First-principles data

Formula	Symmetry	Functional	Result
Ni8Ir	I4/mmm, tetragonal	r²SCAN	volume of the unit cell 198.7 Å³; number of formula units Z 2
trigonal Se	-	PBE0	volume of the conventional unit cell 99.15 Å³; number of atoms in the cell 3; volume per atom 33.05 Å³
Ca7B2	P-3m1	r²SCAN	unit cell volume (Z = 1) 271.2 Å³
rock salt TiC	-	GGA-PBE	unit cell volume 81.42 Å³; number of atoms in the cell 8; volume per atom 10.18 Å³
Nb2Se5	I4/mmm, tetragonal	SevenNet-l3i5 (machine-learned potential)	unit-cell volume 596.5 Å³; number of formula units Z 2; volume per atom 42.61 Å³
Mo4SSeTe6	P3m1, trigonal	r²SCAN+rVV10	volume of the unit cell (12 atoms) 287.8 Å³
Ga4AsBi3	R3m, rhombohedral	SevenNet-l3i5 (machine-learned potential)	cell volume (hexagonal axes, 24 atoms) 743.0 Å³; volume per atom 30.96 Å³
LaIr3	R-3m	r²SCAN+D3	cell volume V (hexagonal axes, 36 atoms) 659.2 Å³